Computed values

We ran HISS on lutetium monotelluride [P-6m2] and found that its volume of the conventional unit cell (2 atoms) is 55.54 Å³ and its volume per atom is 27.77 Å³.
We ran r2SCANh on double perovskite TaYbBa$_2$O$_6$ and found that its volume of the conventional unit cell is 589.6 Å³, its number of formula units Z is 4 and its volume per atom is 14.74 Å³.
We ran r2SCAN+rVV10 on Ca$_2$Ni$_3$Au intermetallic [R-3m] and found that its volume of the conventional unit cell (hexagonal axes, Z = 3) is 292.6 Å³.
When GaAlIn3Sc3N8 [P2/m] is calculated with GGA-PBEsol, the volume of the conventional unit cell (16 atoms) is 178.4 Å³.
We ran r2SCAN+rVV10 on CsXeF$_5$ [Pnma] and found that its volume of the conventional unit cell is 511.8 Å³, its number of atoms in the cell is 28 and its volume per atom is 18.28 Å³.
We ran r2SCAN+rVV10 on CoAu$_2$Te$_5$ (cobalt gold telluride) [P-1] and found that its volume of the conventional unit cell (Z = 4) is 836.5 Å³.
When Sn4S7Se [R3m] is calculated with GGA-PBEsol, the volume of the conventional unit cell (hexagonal axes) is 844.5 Å³ and the number of formula units Z is 3.
We ran r²SCAN on Ag$_5$LiSb$_2$O$_8$ [P-4] and found that its volume of the conventional unit cell (Z = 1) is 235.9 Å³ and its volume per atom is 14.74 Å³.
We ran LDA on NaNCO [R3m] and found that its volume of the conventional unit cell (hexagonal axes) is 154.9 Å³, its number of formula units Z is 3 and its volume per atom is 12.91 Å³.
We ran r2SCAN+rVV10 on calcium metavanadate [I4/mmm] and found that its volume of the conventional unit cell (Z = 2) is 218.9 Å³.
We ran AM05 on MnHfF$_6$ (manganese hafnium fluoride) [R-3] and found that its volume of the conventional unit cell (hexagonal axes, Z = 3) is 412.2 Å³.
When InScTl$_2$Se$_4$ (indium scandium thallium selenide) [P2/m] is calculated with r²SCAN, the volume of the conventional unit cell is 215.1 Å³, the number of formula units Z is 1 and the volume per atom is 26.88 Å³.